First-principles data

r2SCAN+D3(BJ) gives HgZnSi2P4 (I-4) a unit-cell volume of 315.3 Å³ and a number of formula units Z of 2.

PBEsol predicts that Cu2HgTiTe4 (I-42m) has a cell volume of 448.6 Å³ and a number of formula units Z of 2.

MACE-MPA-0 (machine-learned potential) predicts that Si2N2O (Cmc21) has a volume of the unit cell (20 atoms) of 243.9 Å³ and a volume per atom of 12.20 Å³.

r²SCAN gives Nb8Cr (I4/mmm) a conventional cell volume (18 atoms) of 311.4 Å³.

PET-OMAD-S+D3(BJ) (machine-learned potential) gives ZrOS (P-4m2) (remark: doubtful: it relaxed to a cell whose proportions differ from the given one's by over 8%) a unit cell volume (6 atoms) of 105.0 Å³.

r2SCAN+rVV10 predicts that LiGaTeS (I212121) has a unit cell volume (Z = 4) of 385.1 Å³ and a volume per atom of 24.07 Å³.

PBEsol predicts that caesium hexafluoroplatinate(IV) (Cs2PtF6) (Fm-3m) has a unit-cell volume (Z = 4) of 721.2 Å³.

r²SCAN gives MnGa2Si3 (P21/c) a cell volume of 343.9 Å³ and a number of formula units Z of 4.

r²SCAN predicts that Na2Sr3NpO6 (C2/m) has a volume of the unit cell (Z = 2) of 373.7 Å³ and a volume per atom of 15.57 Å³.

EAM (force field) gives FeMo2 (P-3m1) a unit cell volume of 43.12 Å³ and a number of atoms in the cell of 3.

r²SCAN gives NbMo3Co4Si4 (Pm) a volume of the conventional unit cell of 150.8 Å³, a number of atoms in the cell of 12 and a volume per atom of 12.56 Å³.

PET-OMat-S (machine-learned potential) predicts that cubic caesium silver antimony bromide has a volume of the unit cell (40 atoms) of 1472 Å³.

r²SCAN gives Zr2ON2 (C2/m) a volume of the conventional unit cell of 365.1 Å³ and a number of atoms in the cell of 30.

r²SCAN predicts that MgCuAl4 (Cmcm) has a volume of the conventional unit cell (Z = 4) of 401.0 Å³ and a volume per atom of 16.71 Å³.

r2SCAN+rVV10 gives KBiPtHfO6 (R3) a conventional cell volume (hexagonal axes) of 393.9 Å³ and a number of atoms in the cell of 30.

r2SCAN+rVV10 predicts that Sn2MoSiO6 (R3) has a cell volume (hexagonal axes, 30 atoms) of 440.8 Å³.